Calculated properties

* MnTa3S8 (manganese tantalum sulfide) in P63mc, No. 186: r2SCAN meta-GGA formation energy relative to the convex hull 27 meV atom⁻¹, cohesive energy Ec 5.30 eV/atom, DOS at the Fermi level 0.29 per eV per atom, unrenormalised electronic heat capacity coefficient 8.2 mJ/(mol K²), density ρ 5.82 g/cc, formation energy per atom including spin-orbit coupling -1.073 eV/atom
* Ir-Ga-Al compound IrGaAl2 in Cmcm, No. 63: r2SCAN meta-GGA formation energy relative to the convex hull 117 meV atom⁻¹, cohesive energy Ec 4.83 eV/atom, DOS at the Fermi level 0.30 per eV per atom, unrenormalised electronic heat capacity coefficient 2.84 mJ/(mol K²), density ρ 8.15 g/cc, formation energy per atom including spin-orbit coupling -0.534 eV/atom
* Mg-Au-Sn compound Mg2Au6Sn in C2/m, No. 12: r2SCAN meta-GGA formation energy relative to the convex hull 57 meV atom⁻¹, cohesive energy Ec 3.34 eV/atom, DOS at the Fermi level 0.28 per eV per atom, unrenormalised electronic heat capacity coefficient 5.94 mJ/(mol K²), density ρ 13.63 g/cc, formation energy per atom including spin-orbit coupling -0.316 eV/atom
* BaPd12Ge6 (barium palladium germanide) in R-3m, No. 166: r2SCAN meta-GGA formation energy relative to the convex hull 46 meV atom⁻¹, cohesive energy Ec 4.45 eV/atom, DOS at the Fermi level 0.45 per eV per atom, unrenormalised electronic heat capacity coefficient 20.3 mJ/(mol K²), density ρ 9.30 g/cc
* V2Cr2Al in R-3m: r2SCAN meta-GGA formation energy relative to the convex hull 82 meV atom⁻¹, cohesive energy Ec 4.09 eV/atom, DOS at the Fermi level 1.00 per eV per atom, unrenormalised electronic heat capacity coefficient 11.80 mJ/(mol K²), density ρ 5.73 g/cc
* SrCa2ZnN in P4/mmm: r2SCAN+rVV10 formation energy relative to the convex hull 85 meV atom⁻¹, cohesive energy Ec 3.12 eV/atom, DOS at the Fermi level 0.07 per eV per atom, unrenormalised electronic heat capacity coefficient 0.85 mJ/(mol K²), density ρ 3.32 g/cc
* Cu-Zn compound Cu3Zn in Pmmn, No. 59: r2SCAN meta-GGA formation energy relative to the convex hull 0.0 meV atom⁻¹, cohesive energy Ec 3.36 eV/atom, DOS at the Fermi level 0.25 per eV per atom, unrenormalised electronic heat capacity coefficient 2.40 mJ/(mol K²), density ρ 8.94 g/cc
* Ti2TaNb2B6 (titanium tantalum niobium boride) in Cmmm, No. 65: r2SCAN meta-GGA formation energy relative to the convex hull 26 meV atom⁻¹, cohesive energy Ec 7.04 eV/atom, DOS at the Fermi level 0.19 per eV per atom, unrenormalised electronic heat capacity coefficient 5.0 mJ/(mol K²), density ρ 7.64 g/cc, formation energy per atom including spin-orbit coupling -0.919 eV/atom
* Sr5Al in C2/m: r2SCAN meta-GGA formation energy relative to the convex hull 55 meV atom⁻¹, cohesive energy Ec 2.13 eV/atom, DOS at the Fermi level 0.73 per eV per atom, unrenormalised electronic heat capacity coefficient 10.32 mJ/(mol K²), density ρ 2.70 g/cc
* PtCr2O6 (platinum chromium oxide) in Pnnm, No. 58: r2SCAN+U formation energy relative to the convex hull 63 meV atom⁻¹, DOS at the Fermi level 0.15 per eV per atom, unrenormalised electronic heat capacity coefficient 3.06 mJ/(mol K²), density ρ 6.98 g/cc, formation energy per atom including spin-orbit coupling -1.582 eV/atom
* Ba-Pt-Ag-Au compound Ba6Pt2AgAu in R3, No. 146: r2SCAN meta-GGA formation energy relative to the convex hull 52 meV atom⁻¹, cohesive energy Ec 3.58 eV/atom, DOS at the Fermi level 0.44 per eV per atom, unrenormalised electronic heat capacity coefficient 10.5 mJ/(mol K²), density ρ 5.99 g/cc, formation energy per atom including spin-orbit coupling -0.560 eV/atom
* Cr-Ni-Ru-Ga compound CrNiRuGa in F-43m, No. 216: r2SCAN meta-GGA formation energy relative to the convex hull 29 meV atom⁻¹, cohesive energy Ec 4.52 eV/atom, DOS at the Fermi level 0.46 per eV per atom, unrenormalised electronic heat capacity coefficient 4.32 mJ/(mol K²), density ρ 9.21 g/cc